| crystal | symmetry | case | functional | remark | result |
|---|---|---|---|---|---|
| monoclinic barium plutonium sulfide Ba5PuS6 | C2/m, monoclinic | - | r2SCAN+rVV10 | - | abs(m_spin) on Pu (SOC) 4.88 μ_B |
| BaCaTe4 | P4/nbm | - | r2SCAN+rVV10 | - | bulk modulus B 37 GPa |
| tetragonal strontium tantalum oxide Sr3Ta2O7 | I4/mmm, tetragonal | substitutional vanadium on the Ta site, 1-in-4 replacement | vdW-DF | - | electronic DOS in a window of about ±0.4 eV centered on the Fermi energy 0.178 states/eV per atom; electron spin polarization in an energy window around EF -3.80 %; total spin moment ms of the cell 2.71 μ_B; largest on-site spin moment 2.162 μ_B |
| a-HfO2 covered by largely disordered OsTl, with 7 O/nm² at the interface | - | - | r2SCAN with HSE06 band edges | a learned potential made the glass; doubtful | p-type SBH 2.823 eV |
| orthorhombic sodium zirconium oxide Na2ZrO3 | Cmmm, orthorhombic | - | r2SCAN | doubtful | direction-averaged hole mass mh (harmonic mean) 1.391 m_0 |
| hexagonal copper tungsten nitride CuWN2 | P6_3/mmc, hexagonal | - | r2SCAN | - | mass density 10.08 g/cc; energy relative to competing phases 141 meV per atom |
| a-Sm0.8Nb0.2O1.7/GaN stack | - | - | r2SCAN with hybrid band edges | a learned potential made the glass; 4f levels left out | valence band offset (barrier for holes) 1.104 eV |
| Tl(0001)/ζ-Fe2N-structured V2C(111) | - | - | r2SCAN+rVV10 | - | separation work 1.84 J m-2; metal–substrate work of adhesion Wa (not exceeding 2σ_metal) 0.938 J m-2; θc 0 °; film–substrate separation 1.61 angstrom |
| BiMg2SbO6 | R3 | - | r2SCAN | - | n-type DOS effective mass 0.85 m_0; Nc at room temperature 2e+19 per cm³; energy offset of the second conduction band from the first 2.20 eV; mh* 3.0 m_0; hole density-of-states effective mass 9.0 m_0; effective density of states in the valence band at room temperature 6.8e+20 per cm³ |
| HfS2 | P63/mmc | - | r2SCAN+rVV10 | - | n-type DOS effective mass 1.5 m_0; Nc at room temperature 4.7e+19 per cm³; energy offset of the second conduction band from the first 0.22 eV; mh* 0.71 m_0; hole density-of-states effective mass 3.4 m_0; effective density of states in the valence band at room temperature 1.6e+20 per cm³ |
| Ti5TaC6 | C2/m | - | r2SCAN | - | DOS(EF) 0.18 per eV per atom |
| Er2AlSi2 | Immm | - | r2SCAN | - | elastic stiffness C11 186 GPa; elastic stiffness C12 61.3 GPa; elastic stiffness C13 58.0 GPa; elastic stiffness C22 139 GPa; elastic stiffness C23 64.5 GPa; elastic stiffness C33 194 GPa |
| tetragonal Cr2CoPd9 intermetallic | P4/mmm, tetragonal | - | r2SCAN | - | calculated energy gap 0.00 eV |
| Mn2SbAs | P-6m2 | - | r2SCAN | - | width of the hyperbolic frequency range 0.00 eV; average interband ε₂ between 800 and 2500 nm 41 |
| BaPtSi | P213 | - | r2SCAN | - | bare intraband plasma frequency ħω_p 2.46 eV; lowest volume plasmon energy Ep 12.31 eV; total solar absorptance of an opaque surface 53 %; daylight transmittance of a 10 nm film 29 %; average interband ε₂ between 800 and 2500 nm 18 |
| tetragonal CrGeRuO6 | P4_2nm, tetragonal | - | r2SCAN+U | - | hole eff. mass (ab plane) 1.6 m_0; mh* along c 11 m_0 |
| tetragonal Ca3YPt4 intermetallic | I4/mmm, tetragonal | - | r2SCAN | metallic, and in good metals electrons carry most of the heat | K/μ 2.40; longitudinal acoustic velocity 3.66 km/s; sound velocity vT (shear mode) 1.89 km/s; mean sound speed 2.12 km/s; θD 229 K; κph,min 0.55 W/(m K) |
| CaZnGe | P63/mmc | neutral Ge vacancy, 24-atom cell, from the pure elements | vdW-DF3-opt2 | doubtful: it includes the strain energy of another functional's geometry | defect formation enthalpy ΔHf 2.19 eV |
| La5AgSi2 | I4/mcm | - | r2SCAN | - | nearest-neighbour Si–Si distance 2.49 angstrom; distance between the nearest lanthanum and silicon atoms 3.16 angstrom; distance between the nearest lanthanum and silver atoms 3.37 angstrom |
| tetragonal yttrium scandium magnesium nitride Y2ScMgN | P4/mmm, tetragonal | - | r2SCAN | - | plasma energy 2.41 eV; r.m.s. Fermi speed 2.87 ×10⁵ m/s; bulk resistivity × electron mean free path 25.7 ×10⁻¹⁶ Ω m²; plasma frequency along the direction where it is lowest 2.33 eV; maximum Drude plasma frequency 2.56 eV; product of bulk resistivity and mean free path (ρ0λ) along the optimal axis 24.4 ×10⁻¹⁶ Ω m² |
| monoclinic Sr3Ni2Zn4 intermetallic | C2/m, monoclinic | - | r2SCAN | - | real part of the dielectric function at 633 nm -7.7; imaginary permittivity ε″ at 633 nm 13 |
| monoclinic La2AgAl2 intermetallic | C2/m, monoclinic | - | r2SCAN | - | bare intraband plasma frequency ħω_p 2.41 eV; minimum unscreened plasma energy over polarizations 2.26 eV; lowest volume plasmon energy Ep 11.80 eV; localized surface plasmon resonance quality factor −ε1/ε2 at 633 nm 0.19; total solar absorptance of an opaque surface 41 %; daylight transmittance of a 10 nm film 25 % |
| AgBC4N4 | P-43m | +2.25% uniaxial strain along [111] | PBEsol | - | lowest q = 0 optical phonon frequency ν_opt (minus sign if imaginary) 53.21 1/cm; average high-frequency dielectric constant 2.625; orientationally averaged refractive index in the long-wavelength limit 1.620; optical anisotropy Δn (ne − no) 0.020 |
| monoclinic Sc3Zr2 intermetallic | C2/c, monoclinic | - | r2SCAN | - | imaginary part of the interband dielectric function at 0.5 eV 64; imaginary part of the interband dielectric function at 0.75 eV 34; imaginary part of the interband dielectric function at 1 eV 29; imaginary part of the interband dielectric function at 1.25 eV 26; imaginary part of the interband dielectric function at 1.5 eV 23; imaginary part of the interband dielectric function at 2 eV 25 |
| orthorhombic V5Ir intermetallic | Cmmm, orthorhombic | - | PBEsol | - | lowest q = 0 optical phonon frequency ν_opt (minus sign if imaginary) 177.6 1/cm |
| tetragonal La3Ta2N5S2 | I4/mmm, tetragonal | - | r2SCAN shifted to the HSE06 gap | - | n⊥c (λ = 589 nm) 3.34; refractive index n in the crystallographic c direction at λ = 589 nm 3.19 |
| monoclinic barium plutonium tantalum oxide Ba2PuTaO6 | C2/m, monoclinic | - | r2SCAN | - | calculated direct band gap 1.20 eV; calculated E_gap with SO coupling 0.74 eV |
| stannite-type Cu2ZnSiS4 | - | (110) biaxial strain, ε = -0.8% | PET-OMat-S (machine-learned potential) | - | energy relative to the unstrained structure 1.068 meV per atom; average in-plane stress (tensile positive) -1.181 GPa |
| Ti3Si | Cmcm | - | r2SCAN | - | plasma energy 1.72 eV; r.m.s. Fermi speed 2.10 ×10⁵ m/s; bulk resistivity × electron mean free path 37.9 ×10⁻¹⁶ Ω m²; plasma frequency along the direction where it is lowest 1.59 eV; maximum Drude plasma frequency 1.93 eV; product of bulk resistivity and mean free path (ρ0λ) along the optimal axis 30.5 ×10⁻¹⁶ Ω m² |
| orthorhombic calcium cadmium zinc selenide CaCdZnSe3 | Imm2, orthorhombic | - | PBEsol | - | mass density 4.494 g/cc; mean nearest-neighbour distance 2.584 angstrom; a-axis lattice constant 4.234 angstrom; cell parameter along the b axis 4.255 angstrom; unit cell dimension c 18.66 angstrom; average nearest-neighbor distance at the 4-coordinate Ca site 2.789 angstrom |
| monoclinic HPbSeCl | C2/m, monoclinic | (001) biaxial strain, ε = +1.5% | DD-r2SCANH+SOC | - | calculated direct gap Eg,dir 2.845 eV |
| monoclinic ordered CdSiAs0.5P1.5 | C2, monoclinic | - | r2SCAN+SOC | - | intrinsic thermopower at 900 K with a scattering rate proportional to the density of states -630 μV/K |